First-principles data

Task: estimate the DFT (r2SCAN) result for B3Co10V [No. 225].
Answer: unit-cell volume (112 atoms) 1096 Å³

Q: What does DFT (r2SCAN) give for Y2IrCu [P21/m]?
A: The unit-cell volume (8 atoms) is 171.8 Å³.

Task: estimate the DFT (r2SCAN) result for Co3Fe5 [No. 166].
Answer: unit-cell volume (hexagonal axes, 24 atoms) 273.6 Å³

Q: What does r2SCAN+D3(BJ)-ATM give for Br3I [No. 2]?
A: The unit-cell volume is 282.8 Å³ and the number of formula units Z is 2.

Q: What does MACE-MPA-0 (machine-learned potential) give for 3R-CuLaO2?
A: The unit-cell volume (hexagonal axes) is 221.1 Å³, the number of formula units Z is 3 and the volume per atom is 18.42 Å³.

Task: estimate the DFT-LDA result for N2OZr2 [No. 139].
Answer: unit-cell volume 171.7 Å³ and number of formula units Z 2

Q: What does DFT (r2SCAN) give for Ta10Ga6N [P-31m]?
A: The unit-cell volume is 267.2 Å³ and the number of formula units Z is 1.

Task: estimate the PET-OMat-S (machine-learned potential) result for Ge2LaNi2 [No. 139].
Answer: unit-cell volume (10 atoms) 175.2 Å³

Task: estimate the PET-OMAD-S (machine-learned potential) result for CuInTe2 [No. 31].
Answer: unit-cell volume 238.4 Å³ and number of formula units Z 2

Task: estimate the DFT-LDA result for CaRh3SiGe [P-6m2].
Answer: unit-cell volume 96.33 Å³ and number of atoms in the cell 6

Task: estimate the DFT (PBE) result for InMg2O2P [No. 139].
Answer: unit-cell volume 182.8 Å³, number of atoms in the cell 12 and volume per atom 15.24 Å³

Task: estimate the PET-OMat-S (machine-learned potential) result for AgCuIn [No. 216].
Answer: unit-cell volume (12 atoms) 238.7 Å³

Q: What does MACE-MPA-0 (machine-learned potential) give for Al3As3GaSb [No. 8]?
A: The unit-cell volume is 797.1 Å³, the number of formula units Z is 4 and the volume per atom is 24.91 Å³.

Task: estimate the DFT (r2SCAN) result for FeHfHg4 [No. 216].
Answer: unit-cell volume 504.5 Å³, number of atoms in the cell 24 and volume per atom 21.02 Å³

Q: What does PET-MAD-S 1.6+D3(BJ) (machine-learned potential) give for MgSSeZn [No. 156]?
A: The unit-cell volume is 179.2 Å³ and the number of formula units Z is 2.

Task: estimate the rev-vdW-DF2 result for Ag2Cl6Re [No. 148].
Answer: unit-cell volume (hexagonal axes) 614.4 Å³ and number of formula units Z 3

Q: What does DFT (r2SCAN) give for AlAs4B3 [No. 160]?
A: The unit-cell volume (hexagonal axes) is 380.1 Å³ and the number of formula units Z is 3.

Task: estimate the r2SCAN+rVV10 result for C2Fe5V [No. 4] (remark: doubtful).
Answer: unit-cell volume 156.7 Å³ and number of formula units Z 2

Q: What does DFT-LDA give for As3GaIn2 [No. 156]?
A: The unit-cell volume is 311.4 Å³, the number of atoms in the cell is 12 and the volume per atom is 25.95 Å³.

Q: What does DFT (r2SCAN) give for InIr2La2 [No. 15]?
A: The unit-cell volume is 477.0 Å³, the number of atoms in the cell is 20 and the volume per atom is 23.85 Å³.

Q: What does DFT (PBEsol) give for As2Ca2CsK [No. 99]?
A: The unit-cell volume is 205.3 Å³ and the number of atoms in the cell is 6.

Q: What does r2SCAN+rVV10 give for Ho2GeI2 [R-3m]?
A: The unit-cell volume (hexagonal axes, Z = 3) is 475.9 Å³.

Task: estimate the DFT (PBEsol) result for ScPtZn [P-62m].
Answer: unit-cell volume 152.1 Å³ and number of formula units Z 3

Q: What does LAK give for AlN [No. 216]?
A: The unit-cell volume is 83.99 Å³ and the number of atoms in the cell is 8.

Q: What does DFT (r2SCAN) give for Ag2InZr [No. 216]?
A: The unit-cell volume is 311.8 Å³ and the number of atoms in the cell is 16.

Q: What does PET-OMat-S (machine-learned potential) give for Bi2InTe [No. 2]?
A: The unit-cell volume is 279.9 Å³ and the number of atoms in the cell is 8.

Task: estimate the MACE-MPA-0+D3(BJ) (machine-learned potential) result for AsO4Ta [No. 88].
Answer: unit-cell volume (Z = 4) 259.1 Å³

Q: What does r2SCAN+rVV10 give for BeBr3Li [No. 136]?
A: The unit-cell volume (Z = 4) is 515.0 Å³.

Task: estimate the PET-OMat-S (machine-learned potential) result for Ni [Im-3m].
Answer: unit-cell volume (2 atoms) 21.66 Å³

Task: estimate the MACE-MPA-0 (machine-learned potential) result for NaAuGeSe2 [P2/c].
Answer: unit-cell volume 265.9 Å³, number of formula units Z 2 and volume per atom 26.59 Å³

Task: estimate the DFT (r2SCAN) result for Se [No. 221].
Answer: unit-cell volume 22.23 Å³ and number of atoms in the cell 1

Task: estimate the PET-MAD-S 1.6+D3(BJ) (machine-learned potential) result for Cl3HHg [No. 2].
Answer: unit-cell volume (10 atoms) 246.7 Å³